Q: What does r2SCAN+U give for ZrNi$_2$ZnO$_5$ (space group C2)?
A: The heat of formation is -2.0 eV/atom.

Task: estimate the HSE06 result for GaTiZrC (space group Pm) ((1+1) SL) (remark: doubtful: it includes the strain energy of another functional's geometry).
Answer: heat of formation -0.8 eV/atom

Task: estimate the r2SCAN result for ZrMg$_8$ (space group I4/mmm).
Answer: heat of formation 0.0 eV/atom

Task: estimate the optPBE-vdW result for Pd$_2$ZrAg (space group P6$_3$/mmc).
Answer: heat of formation -0.4 eV/atom